DFT results

When tetragonal ordered Sn₀.₂₅Si₀.₂₅Ge₀.₅ [P-4m2, No. 115] is calculated with DFT (PBEsol), the conventional cell volume (4 atoms) is 98.56 Å³ and the volume per atom is 24.64 Å³.

When rhombohedral gallium(III) sulfide [R-3c, No. 167] is calculated with DFT-LDA, the unit cell volume (hexagonal axes) is 532.9 Å³, the number of atoms in the cell is 30 and the volume per atom is 17.76 Å³.

When monoclinic TlAgZrSeS₂ [P2₁/m, No. 11] is calculated with r2SCAN meta-GGA, the volume of the unit cell is 292.0 Å³ and the number of atoms in the cell is 12.

We ran SevenNet-l3i5 (machine-learned potential) on cubic KLaZr₂O₆ [Fm-3m, No. 225] and found that its conventional cell volume is 586.5 Å³ and its number of formula units Z is 4.

We ran r2SCAN meta-GGA on hexagonal LiYbSn [P-6m2, No. 187] and found that its cell volume V is 214.1 Å³ and its number of formula units Z is 3.

We ran PET-OMat-S (machine-learned potential) on monoclinic CdSnSTe [Cm, No. 8] and found that its unit-cell volume is 892.8 Å³, its number of atoms in the cell is 32 and its volume per atom is 27.90 Å³.

When Pt2Al3 [P-3m1] is calculated with EAM (force field), the cell volume is 82.00 Å³ and the number of formula units Z is 1.

We ran r2SCAN meta-GGA on rhombohedral Mg₂HfTi₂CN₄ [R3m, No. 160] and found that its conventional cell volume (hexagonal axes, 30 atoms) is 312.6 Å³.

When orthorhombic Ru₃Rh₂CoAl₆ [Immm, No. 71] is calculated with MACE-MPA-0 (machine-learned potential), the volume of the conventional unit cell is 317.7 Å³ and the number of atoms in the cell is 24.

We ran HISS on tetragonal Ta₅NbIr₂Ni₄ [I4/mmm, No. 139] and found that its unit cell volume (24 atoms) is 349.3 Å³.

We ran DFT (PBEsol) on monoclinic CoSnTe [P2₁/c, No. 14] and found that its unit cell volume is 238.8 Å³ and its number of atoms in the cell is 12.

We ran r2SCAN meta-GGA on tetragonal Mn₂Ni₂GeAs [P-4m2, No. 115] and found that its unit-cell volume is 87.24 Å³, its number of formula units Z is 1 and its volume per atom is 14.54 Å³.

When Al2AsP [Pmc21] is calculated with GFN1-xTB (tight binding), the cell volume is 171.5 Å³ and the number of formula units Z is 2.

We ran PET-OMat-S (machine-learned potential) on Nb2CrB2 [P4/mbm] and found that its unit cell volume is 115.8 Å³ and its number of atoms in the cell is 10.

We ran CHGNet 0.3.0 (machine-learned potential) on berlinite (aluminium phosphate) [P3₁21, No. 152] and found that its volume of the unit cell is 251.0 Å³ and its number of atoms in the cell is 18.

When hexagonal Sc₂BN₃ [P6₃mc, No. 186] is calculated with PET-OMAD-S (machine-learned potential), the unit cell volume is 138.9 Å³, the number of atoms in the cell is 12 and the volume per atom is 11.58 Å³.